{"formula": "Al2TeSe4", "sg": "I4/m", "xc": "LDA", "unit cell volume (14 atoms) [Å³]": 345.0}